Compound; Symmetry; System; Theory; Remark; Result
Ge2In6O9Pt; Fm-3m, No. 225; electron carriers; r2SCAN + spin-orbit coupling; -; "Seebeck coefficient at 600 K (doping 1e+18 per cm³) -518 μV/K; Seebeck coefficient at 600 K (doping 1e+19 per cm³) -328 μV/K; Seebeck coefficient at 600 K (doping 1e+20 per cm³) -164 μV/K; Seebeck coefficient at 600 K (doping 1e+21 per cm³) -51 μV/K"
YAg(CO3)2; C2/c; holes; HSE06 + spin-orbit coupling; The holes are so heavy that they may hop rather than move in bands, which the calculation assumes; "Seebeck coefficient at 600 K (doping 1e+18 per cm³) 836 μV/K; Seebeck coefficient at 600 K (doping 1e+19 per cm³) 637 μV/K; Seebeck coefficient at 600 K (doping 1e+20 per cm³) 438 μV/K; Seebeck coefficient at 600 K (doping 1e+21 per cm³) 238 μV/K"
Hg2MgS3; Imm2, No. 44; electron carriers; r2SCAN + spin-orbit coupling; -; "Seebeck coefficient at 600 K (doping 1e+18 per cm³) -337 μV/K; Seebeck coefficient at 600 K (doping 1e+19 per cm³) -158 μV/K; Seebeck coefficient at 600 K (doping 1e+20 per cm³) -52 μV/K"
Ag3AsCa2O6; C2/m, No. 12; electron carriers; r2SCAN + spin-orbit coupling; -; "Seebeck coefficient at 600 K (doping 1e+18 per cm³) -504 μV/K; Seebeck coefficient at 600 K (doping 1e+19 per cm³) -308 μV/K; Seebeck coefficient at 600 K (doping 1e+20 per cm³) -132 μV/K"
In2Te2S; C2/m; holes; r2SCAN + spin-orbit coupling; -; "Seebeck coefficient at 600 K (doping 1e+18 per cm³) 589 μV/K; Seebeck coefficient at 600 K (doping 1e+19 per cm³) 392 μV/K; Seebeck coefficient at 600 K (doping 1e+20 per cm³) 203 μV/K; Seebeck coefficient at 600 K (doping 1e+21 per cm³) 66 μV/K"
AlCuOSe; P4/nmm, No. 129; p-type transport; HSE06 + spin-orbit coupling; -; "Seebeck coefficient at 600 K (doping 1e+18 per cm³) 66 μV/K; Seebeck coefficient at 600 K (doping 1e+19 per cm³) 67 μV/K; Seebeck coefficient at 600 K (doping 1e+20 per cm³) 76 μV/K; Seebeck coefficient at 600 K (doping 1e+21 per cm³) 92 μV/K"
Rb5InPb8; R-3m; holes; r2SCAN + spin-orbit coupling; The undoped crystal's own electrons and holes change the coefficient by 10 μV/K or more up to 10¹⁹ per cm³ at 600 K and up to 10²⁰ at 900 K, and the second set's often at heavier doping and lower temperature too. Those values hang on the gap, and on giving electrons and holes the same relaxation time. r2SCAN usually makes a gap too narrow. HSE06 gives these bands a gap of 0.50 eV; "Seebeck coefficient at 600 K (doping 1e+18 per cm³) 44 μV/K; Seebeck coefficient at 600 K (doping 1e+19 per cm³) 343 μV/K; Seebeck coefficient at 600 K (doping 1e+20 per cm³) 248 μV/K; Seebeck coefficient at 600 K (doping 1e+21 per cm³) 59 μV/K"
SSe2Y2; Cmcm, No. 63; electron carriers; HSE06 + spin-orbit coupling; -; "Seebeck coefficient at 600 K (doping 1e+18 per cm³) -510 μV/K; Seebeck coefficient at 600 K (doping 1e+19 per cm³) -314 μV/K; Seebeck coefficient at 600 K (doping 1e+20 per cm³) -136 μV/K"
cubic AgNbO3; -; electron carriers; HSE06 + spin-orbit coupling; -; "Seebeck coefficient at 600 K (doping 1e+18 per cm³) -676 μV/K; Seebeck coefficient at 600 K (doping 1e+19 per cm³) -478 μV/K; Seebeck coefficient at 600 K (doping 1e+20 per cm³) -284 μV/K; Seebeck coefficient at 600 K (doping 1e+21 per cm³) -108 μV/K"
Ba3F2In2O5; I4/mmm, No. 139; electron carriers; r2SCAN + spin-orbit coupling; -; "Seebeck coefficient at 600 K (doping 1e+18 per cm³) -476 μV/K; Seebeck coefficient at 600 K (doping 1e+19 per cm³) -281 μV/K; Seebeck coefficient at 600 K (doping 1e+20 per cm³) -111 μV/K"
AsHgP; R3m, No. 160; p-type transport; r2SCAN + spin-orbit coupling; The undoped crystal's own electrons and holes change the coefficient by 10 μV/K or more up to 10¹⁸ per cm³ at 600 K and up to 10¹⁹ at 900 K, and the second set's often at heavier doping and lower temperature too. Those values, of which some even have their sign reversed, hang on the gap, and on giving electrons and holes the same relaxation time. r2SCAN usually makes a gap too narrow. HSE06 gives these bands a gap of 0.70 eV; "Seebeck coefficient at 600 K (doping 1e+18 per cm³) 283 μV/K; Seebeck coefficient at 600 K (doping 1e+19 per cm³) 394 μV/K; Seebeck coefficient at 600 K (doping 1e+20 per cm³) 204 μV/K; Seebeck coefficient at 600 K (doping 1e+21 per cm³) 49 μV/K"
AgAlGe2O6; C2/c, No. 15; p-type transport; r2SCAN + spin-orbit coupling; -; "Seebeck coefficient at 600 K (doping 1e+18 per cm³) 736 μV/K; Seebeck coefficient at 600 K (doping 1e+19 per cm³) 537 μV/K; Seebeck coefficient at 600 K (doping 1e+20 per cm³) 339 μV/K; Seebeck coefficient at 600 K (doping 1e+21 per cm³) 144 μV/K"
Bi6GeSe10; R-3m, No. 166; p-type transport; r2SCAN + spin-orbit coupling; The undoped crystal's own electrons and holes change the coefficient by 10 μV/K or more up to 10¹⁸ per cm³ at 300 K, up to 10¹⁹ at 600 K and up to 10²⁰ at 900 K, and the second set's often at heavier doping and lower temperature too. Those values, of which some even have their sign reversed, hang on the gap, and on giving electrons and holes the same relaxation time. r2SCAN usually makes a gap too narrow. HSE06 gives these bands a gap of 0.18 eV; "Seebeck coefficient at 600 K (doping 1e+19 per cm³) 141 μV/K; Seebeck coefficient at 600 K (doping 1e+20 per cm³) 215 μV/K; Seebeck coefficient at 600 K (doping 1e+21 per cm³) 90 μV/K"
Ge2Nb2Ru3; R3m, No. 160; electron carriers; HSE06 + spin-orbit coupling; -; "Seebeck coefficient at 600 K (doping 1e+18 per cm³) -528 μV/K; Seebeck coefficient at 600 K (doping 1e+19 per cm³) -338 μV/K; Seebeck coefficient at 600 K (doping 1e+20 per cm³) -156 μV/K; Seebeck coefficient at 600 K (doping 1e+21 per cm³) -44 μV/K"
Be2GeLa2O7; P-421m, No. 113; p-type transport; HSE06 + spin-orbit coupling; -; "Seebeck coefficient at 600 K (doping 1e+18 per cm³) 697 μV/K; Seebeck coefficient at 600 K (doping 1e+19 per cm³) 499 μV/K; Seebeck coefficient at 600 K (doping 1e+20 per cm³) 303 μV/K; Seebeck coefficient at 600 K (doping 1e+21 per cm³) 121 μV/K"
Ca3In2As4; Pnnm; electrons; r2SCAN + spin-orbit coupling; The undoped crystal's own electrons and holes change the coefficient by 10 μV/K or more up to 10¹⁸ per cm³ at 900 K, and the second set's often at heavier doping and lower temperature too. Those values hang on the gap, and on giving electrons and holes the same relaxation time. r2SCAN usually makes a gap too narrow. HSE06 gives these bands a gap of 0.82 eV; "Seebeck coefficient at 600 K (doping 1e+18 per cm³) -374 μV/K; Seebeck coefficient at 600 K (doping 1e+19 per cm³) -218 μV/K; Seebeck coefficient at 600 K (doping 1e+20 per cm³) -151 μV/K"
AuSe3SrY; P21/m, No. 11; p-type transport; HSE06 + spin-orbit coupling; -; "Seebeck coefficient at 600 K (doping 1e+18 per cm³) 588 μV/K; Seebeck coefficient at 600 K (doping 1e+19 per cm³) 390 μV/K; Seebeck coefficient at 600 K (doping 1e+20 per cm³) 199 μV/K; Seebeck coefficient at 600 K (doping 1e+21 per cm³) 30 μV/K"
AgIr(SO4)2; C2/m; electrons; HSE06 + spin-orbit coupling; -; "Seebeck coefficient at 600 K (doping 1e+18 per cm³) -783 μV/K; Seebeck coefficient at 600 K (doping 1e+19 per cm³) -585 μV/K; Seebeck coefficient at 600 K (doping 1e+20 per cm³) -386 μV/K; Seebeck coefficient at 600 K (doping 1e+21 per cm³) -185 μV/K"
Ba3Cd2Sb4; C2/m; electrons; HSE06 + spin-orbit coupling; -; "Seebeck coefficient at 600 K (doping 1e+18 per cm³) -15 μV/K; Seebeck coefficient at 600 K (doping 1e+19 per cm³) -19 μV/K; Seebeck coefficient at 600 K (doping 1e+20 per cm³) -48 μV/K; Seebeck coefficient at 600 K (doping 1e+21 per cm³) -18 μV/K"
Bi3LaS6; P21/m, No. 11; electron carriers; HSE06 + spin-orbit coupling; -; "Seebeck coefficient at 600 K (doping 1e+18 per cm³) -584 μV/K; Seebeck coefficient at 600 K (doping 1e+19 per cm³) -387 μV/K; Seebeck coefficient at 600 K (doping 1e+20 per cm³) -197 μV/K; Seebeck coefficient at 600 K (doping 1e+21 per cm³) -29 μV/K"
WNiP2; P63/mmc; electrons; HSE06 + spin-orbit coupling; -; Seebeck coefficient at 600 K (doping 1e+21 per cm³) -7 μV/K
YRhTe; F-43m; holes; r2SCAN + spin-orbit coupling; The undoped crystal's own electrons and holes change the coefficient by 10 μV/K or more up to 10¹⁹ per cm³ at 900 K, and the second set's often at heavier doping and lower temperature too. Those values hang on the gap, and on giving electrons and holes the same relaxation time. r2SCAN usually makes a gap too narrow. HSE06 gives these bands a gap of 0.79 eV; "Seebeck coefficient at 600 K (doping 1e+18 per cm³) 483 μV/K; Seebeck coefficient at 600 K (doping 1e+19 per cm³) 300 μV/K; Seebeck coefficient at 600 K (doping 1e+20 per cm³) 143 μV/K; Seebeck coefficient at 600 K (doping 1e+21 per cm³) 60 μV/K"
chalcopyrite CuGaTe2; -; electron carriers; r2SCAN + spin-orbit coupling; The undoped crystal's own electrons and holes change the coefficient by 10 μV/K or more up to 10¹⁸ per cm³ at 900 K, and the second set's often at heavier doping and lower temperature too. Those values hang on the gap, and on giving electrons and holes the same relaxation time. r2SCAN usually makes a gap too narrow. HSE06 gives these bands a gap of 1.18 eV; "Seebeck coefficient at 600 K (doping 1e+18 per cm³) -472 μV/K; Seebeck coefficient at 600 K (doping 1e+19 per cm³) -302 μV/K; Seebeck coefficient at 600 K (doping 1e+20 per cm³) -176 μV/K; Seebeck coefficient at 600 K (doping 1e+21 per cm³) -78 μV/K"
Cs2LiNbS4; P-1, No. 2; electron carriers; r2SCAN + spin-orbit coupling; -; "Seebeck coefficient at 600 K (doping 1e+18 per cm³) -715 μV/K; Seebeck coefficient at 600 K (doping 1e+19 per cm³) -517 μV/K; Seebeck coefficient at 600 K (doping 1e+20 per cm³) -321 μV/K; Seebeck coefficient at 600 K (doping 1e+21 per cm³) -139 μV/K"
BeS2Zn; Pmn21, No. 31; p-type transport; r2SCAN + spin-orbit coupling; -; "Seebeck coefficient at 600 K (doping 1e+18 per cm³) 614 μV/K; Seebeck coefficient at 600 K (doping 1e+19 per cm³) 416 μV/K; Seebeck coefficient at 600 K (doping 1e+20 per cm³) 220 μV/K; Seebeck coefficient at 600 K (doping 1e+21 per cm³) 80 μV/K"
BaLa2O5Pd; P4/mbm, No. 127; electron carriers; HSE06 + spin-orbit coupling; -; "Seebeck coefficient at 600 K (doping 1e+18 per cm³) -816 μV/K; Seebeck coefficient at 600 K (doping 1e+19 per cm³) -618 μV/K; Seebeck coefficient at 600 K (doping 1e+20 per cm³) -419 μV/K; Seebeck coefficient at 600 K (doping 1e+21 per cm³) -218 μV/K"
AlF9Y2; P-3m1, No. 164; p-type transport; HSE06 + spin-orbit coupling; -; "Seebeck coefficient at 600 K (doping 1e+18 per cm³) 859 μV/K; Seebeck coefficient at 600 K (doping 1e+19 per cm³) 660 μV/K; Seebeck coefficient at 600 K (doping 1e+20 per cm³) 462 μV/K; Seebeck coefficient at 600 K (doping 1e+21 per cm³) 263 μV/K"
Ba2Te3; P-1, No. 2; p-type transport; r2SCAN + spin-orbit coupling; The undoped crystal's own electrons and holes change the coefficient by 10 μV/K or more up to 10¹⁸ per cm³ at 900 K, and the second set's often at heavier doping and lower temperature too. Those values hang on the gap, and on giving electrons and holes the same relaxation time. r2SCAN usually makes a gap too narrow. HSE06 gives these bands a gap of 1.41 eV; "Seebeck coefficient at 600 K (doping 1e+18 per cm³) 684 μV/K; Seebeck coefficient at 600 K (doping 1e+19 per cm³) 486 μV/K; Seebeck coefficient at 600 K (doping 1e+20 per cm³) 291 μV/K; Seebeck coefficient at 600 K (doping 1e+21 per cm³) 116 μV/K"
Cs2F6Ge; Fm-3m, No. 225; electron carriers; HSE06 + spin-orbit coupling; -; "Seebeck coefficient at 600 K (doping 1e+18 per cm³) -509 μV/K; Seebeck coefficient at 600 K (doping 1e+19 per cm³) -313 μV/K; Seebeck coefficient at 600 K (doping 1e+20 per cm³) -136 μV/K"
double perovskite CoNbO6Sr2; Fm-3m, No. 225; p-type transport; r2SCAN+U + spin-orbit coupling; -; "Seebeck coefficient at 600 K (doping 1e+18 per cm³) 895 μV/K; Seebeck coefficient at 600 K (doping 1e+19 per cm³) 697 μV/K; Seebeck coefficient at 600 K (doping 1e+20 per cm³) 499 μV/K; Seebeck coefficient at 600 K (doping 1e+21 per cm³) 302 μV/K"
Ca2NSbZn; P4/mmm, No. 123; electron carriers; HSE06 + spin-orbit coupling; -; "Seebeck coefficient at 600 K (doping 1e+18 per cm³) 25 μV/K; Seebeck coefficient at 600 K (doping 1e+19 per cm³) 24 μV/K; Seebeck coefficient at 600 K (doping 1e+20 per cm³) 18 μV/K; Seebeck coefficient at 600 K (doping 1e+21 per cm³) -38 μV/K"
MoSSe3W; P-6m2, No. 187; p-type transport; HSE06 + spin-orbit coupling; -; "Seebeck coefficient at 600 K (doping 1e+18 per cm³) 490 μV/K; Seebeck coefficient at 600 K (doping 1e+19 per cm³) 296 μV/K; Seebeck coefficient at 600 K (doping 1e+20 per cm³) 137 μV/K; Seebeck coefficient at 600 K (doping 1e+21 per cm³) 66 μV/K"